DFT results

- C12H8O3S (P-1): r²SCAN+rVV10 effective mass of electrons at an angle of 14° to [110] 1.8 m₀, effective mass of electrons at an angle of 18° to [1−1−1] 2.4 m₀, effective mass of electrons at an angle of 9° to [1−11] 9.0 m₀
- Al3MgLiH12 (P2_1/c): DFT (r2SCAN) E_f -0.1 eV per atom
- GaTaTiC (P-6m2): DFT (r2SCAN) Ti–C nearest-neighbor distance 2.10 Å, Ta–C nearest-neighbor distance 2.18 Å, Ti–Ga nearest-neighbor distance 2.80 Å, Ta–Ga nearest-neighbor distance 2.81 Å
- SnSr4Te5 (I4): r²SCAN+rVV10 slope of Eg versus pressure -111 meV/GPa, computed bandgap volume deformation potential αV 3.97 eV, computed aV (lowest direct gap) 3.83 eV, bulk modulus 35.8 GPa
- InPdBa (P-6m2): DFT (r2SCAN) in-plane ρ0 × λ (⊥ c) 15.19 10⁻¹⁶ Ω m², c-axis resistivity–mean free path product 16.65 10⁻¹⁶ Ω m²
- Li3Sc2(PO4)3 (P21/c): DFT (r2SCAN) E_f -2.9 eV per atom
- Ga5AuLa (P4/mmm): DFT (r2SCAN) average Bader volume of La 21.0 Å3, average Bader volume of Au 24.1 Å3, average Bader volume of Ga 19.8 Å3
- FeV3Nb2 (R-3m): DFT (r2SCAN) slope of ln(magnetic moment) vs. ln(volume) 4.01, bulk modulus 192 GPa
- C4H20Cl4CoN2O4 (P-1): r²SCAN+U+rVV10 H–O nearest-neighbor distance 0.98 Å, N–H nearest-neighbor distance 1.03 Å, H–C nearest-neighbor distance 1.09 Å, Co–O nearest-neighbor distance 2.07 Å, H–Cl nearest-neighbor distance 2.12 Å
- ScNi2(110)/In2O3(110) junction: r²SCAN+rVV10 (remark: this method failed a lab check: work of separation) separation work 3.37 J m⁻²
- Ga2Se2Te (R3m), at the lattice parameters of Sb2Se2Te: rVV10 computed band gap 0.0 eV
- AlSb(100)/KCl(100) heterostructure: r²SCAN+rVV10 with HSE06 band edges VBM of the film relative to the substrate 4.01 eV, CBM of the film relative to the substrate -1.03 eV